Computed values

yttrium platinum selenide (Y2PtSe) (space group #194) (temperature: 300) was studied in Boltzmann equation in r2SCAN, where its mean phonon Γ/ω (r2SCAN, 300 K) equals 1.1 % and its r2SCAN BTE coherent share of κ_lat at room temperature equals 2.36 %.